Simulation summary

When Cs2ZrI4Br2 (C2/m) is calculated with r²SCAN+rVV10, the E_hull is 24 meV atom⁻¹, the cohesive energy E_c is 3.41 eV per atom, the crystal density is 4.68 g cm⁻³ and the formation energy with SOC is -1.588 eV per atom.
When C2H5O3Re (P2_1/c) is calculated with r²SCAN+rVV10, the effective mass of electrons is 15.00 mₑ.
We ran DFT (r2SCAN) on gallium fluoride (Cmcm) (calculated at 300 K) and found that its heat-carrier mean free path (median) is 24 nm, its median group velocity v_g of the heat carriers is 2.7 km/s and its κ-weighted median phonon relaxation time is 7.2 ps.
When H_i in MgPSeS2 (C2/m) is calculated with hybrid DFT (HSE06), the (-/+) thermodynamic transition level above the valence band edge is 1.88 eV and the (-/+) thermodynamic transition level below the conduction band edge is 1.57 eV.